First-principles data

| crystal | space group | system | functional | remark | result |
|---|---|---|---|---|---|
| C23H14Br2O | No. 2 | - | r2SCAN+rVV10 | - | effective mass of electrons at an angle of 3° to the crystallographic a axis 2.7 m₀; electron effective mass at 22° from the normal to the ac plane 27 m₀; effective electron mass at 12° to the [01−1] direction 49 m₀ |
| β-NiZrH | No. 63 | - | DFT (r2SCAN) | - | Zr-site Vzz 4.88 ×10²¹ V/m²; quadrupole asymmetry parameter for zirconium 0.42; magnitude of the Zr quadrupole coupling constant 20.8 MHz; highest-frequency Zr NQR line 6.03 MHz; Ni-site Vzz 5.57 ×10²¹ V/m²; quadrupole asymmetry parameter for nickel 0.30 |
| Au3PtCa2Ge4 | No. 115 | - | DFT (r2SCAN) | - | spectral reflectance R(λ) at 450 nm 41 %; spectral reflectance R(λ) at 550 nm 49 %; spectral reflectance R(λ) at 633 nm 62 %; spectral reflectance R(λ) at 650 nm 64 % |
| MoDyO4Cl | No. 12 | - | r2SCAN shifted to the HSE06 gap | - | n∞ 1.96; electronic part of the relative permittivity (εel) 3.82; RI at 589 nm 2.00; static electronic birefringence 0.122; birefringence at 589 nm 0.134; Abbe number (νd) 28 |
| MoCs2OBr5 | No. 107 | +3% biaxial strain parallel to (001) | hybrid DFT (HSE06) | - | net spin moment 0.1 μ_B/atom |
| ZnPtZrMg | No. 216 | - | DFT (r2SCAN) | metallic, and in good metals electrons carry most of the heat | bulk-to-shear modulus ratio 2.80; longitudinal sound velocity 4.56 km/s; transverse wave speed cT 2.24 km/s; mean sound velocity vm 2.52 km/s; Debye temperature (ΘD) 291 K; amorphous limit of the lattice thermal conductivity 0.76 W/m·K |
| Rb3Au3Cl8 | C2/c | - | r2SCAN + SOC | - | energy separation of the spin-split valence bands 0.00 meV; linear-in-k valence-band spin-splitting parameter 0.00 eV Å; conduction-electron spin splitting 0.00 meV; spin-splitting parameter α of the conduction band 0.00 eV Å |
| ZrCu4Se4 | No. 121 | - | DFT (r2SCAN) | - | net spin moment 0.0 μ_B/atom |
| Zn3Y2Ca | No. 123 | - | DFT (r2SCAN) | metallic, and in good metals electrons carry most of the heat | bulk-to-shear modulus ratio 1.57; longitudinal sound velocity 4.46 km/s; transverse wave speed cT 2.62 km/s; mean sound velocity vm 2.90 km/s; Debye temperature (ΘD) 303 K; amorphous limit of the lattice thermal conductivity 0.66 W/m·K |
| Hf2NaTe4 | No. 10 | - | r2SCAN+rVV10 | - | unscreened Drude ħω_p 3.01 eV; minimum unscreened plasma energy over polarizations 0.78 eV; first (lowest) plasmon energy 0.92 eV; onset of interband transitions 0.96 eV; photon-energy span of the clear window above the plasmon 0.04 eV; fraction of incident sunlight absorbed by an opaque specimen 65 % |
| D03 W3Ta | - | (111) surface plane, terminated by half a plane of Ta, with W beneath | DFT (r2SCAN) | - | surface formation energy 3.8 J m⁻² |
| hexagonal MoTe2(0001) on monoclinic V2O5(001) | - | - | r2SCAN+rVV10 | - | interface separation energy 0.35 J m⁻²; smallest cross-interface atomic separation 3.20 Å; potential step due to the interface dipole -2.46 eV |
| Mn2YSe4 | No. 63 | - | DFT (r2SCAN) | - | unscreened plasma frequency 1.98 eV; vF,rms 3.39 ×10⁵ m/s; bulk resistivity × electron mean free path 45.9 ×10⁻¹⁶ Ω m²; smallest intraband plasma frequency 1.63 eV; largest principal value of ωp 2.23 eV; resistivity–mean free path product along the best axis 38.3 ×10⁻¹⁶ Ω m² |
| LaOs2Hg2C | P4/mmm | - | DFT (LDA) | - | heat of formation 0.1 eV per atom |
| cubic TiN(100) on tetragonal FeGa3(101), coincidence cell 2 | - | - | r2SCAN+rVV10 | - | smallest cross-interface atomic separation 1.81 Å; potential step due to the interface dipole -1.34 eV |
| Cr7Mn | No. 139 | - | PET-OMat-S (machine-learned potential) | without LO-TO splitting | highest Γ-point phonon frequency 321 cm⁻¹ |
| Co10Mn4CrSi5 | No. 166 | - | DFT (r2SCAN) | - | heat of formation -0.5 eV per atom |
| Ge2SeS | Pmc21 | temperature: 900, bands: hse06, carriers: electrons, doping: 19 | strained cells' levels (r2SCAN, without spin-orbit coupling) | - | conduction-band deformation potential 2.4 eV |
| GaZn3TlO6 | No. 160 | - | DFT (r2SCAN) | - | shear modulus 46 GPa; modulus of elasticity 127 GPa |
| β-gallium(II) sulfide | No. 194 | substitutional Br impurity at the S site | r2SCAN+rVV10 with HSE06 band edges | - | unpaired electron count at charge +1 0.00; unpaired electron count at charge 0 1; unpaired electron count at charge -1 0.00 |
| Ta/ZnO(0001) | - | - | DFT (r2SCAN) | - | interfacial energy γ -3.15 J m⁻² |
| brannerite-type cadmium metavanadate | No. 12 | mobile holes (h⁺) | HSE06 + SOC | - | (S²σ/τ)_max at room temperature subject to abs(S) ≥ 100 μV/K 13 ×10¹⁰ W/(m K² s) |
| SnSTe | No. 12 | -1.6% biaxial strain parallel to (100) | rev-vdW-DF2 | - | lowest zone-center optical phonon frequency (negative if imaginary) 51.21 cm⁻¹ |
| In3AuPtSc3 | No. 174 | - | DFT (r2SCAN) | - | density of states at the Fermi energy 0.53 per eV per atom |
| Cu6ZrHf2 | No. 191 | - | DFT (r2SCAN) | - | number of 5d electrons per hafnium atom in filled states 3.4; barycentre of the filled part of the Hf 5d band referenced to the Fermi energy -2.44 eV; number of 4d electrons per zirconium atom in filled states 3.4; barycentre of the filled part of the Zr 4d band referenced to the Fermi energy -2.19 eV; number of 3d electrons per copper atom in filled states 9.7; barycentre of the filled part of the Cu 3d band referenced to the Fermi energy -3.37 eV |
| lithium metazirconate (Li2ZrO3) | No. 65 | - | SevenNet-0+D3(BJ) (machine-learned potential) | - | lowest zone-center optical phonon frequency (negative if imaginary) 185.6 cm⁻¹ |
| Sr3YPd8 | R3m | - | DFT (r2SCAN) | - | Re εr at 633 nm wavelength -5.8; imaginary relative permittivity (2nk) at 633 nm 21 |
| ordered ZnSe0.25Te0.75 | No. 166 | - | SevenNet-0 (machine-learned potential) | - | lowest zone-center optical phonon frequency (negative if imaginary) -60.70 cm⁻¹ |
| ordered Mg0.75Hg0.25Se | No. 215 | substitutional Al impurity at the Mg site, growth conditions giving the lowest defect formation energy | r2SCAN+rVV10 with HSE06 band edges | - | formation energy for EF in the middle of the band gap -0.24 eV |
| ZnCd2SSe2 | No. 44 | - | AM05 | - | lowest zone-center optical phonon frequency (negative if imaginary) 36.54 cm⁻¹ |
| Pb3SbBr3 | P21/m | - | r2SCAN+rVV10 | - | constant-volume specific heat (Cv, 298 K) 0.175 J/(g K) |
| C13H11CoNO6 | No. 2 | - | r2SCAN+rVV10 | - | stiffness coefficient c24 0.7 GPa; stiffness coefficient c25 10.7 GPa; stiffness coefficient c26 -24.1 GPa; stiffness coefficient c34 12.7 GPa; stiffness coefficient c35 16.6 GPa; stiffness coefficient c36 -13.1 GPa |